{"formula": "ordered Cs0.5Rb0.5Cu3Se2", "sg": "Cm", "xc": "SevenNet-l3i5 (machine-learned potential)", "volume of the conventional unit cell (24 atoms) [Å³]": 513.9}
{"formula": "AlGaTe2", "sg": "Cm", "xc": "LDA", "volume of the conventional unit cell [Å³]": 695.7, "number of formula units Z": 6}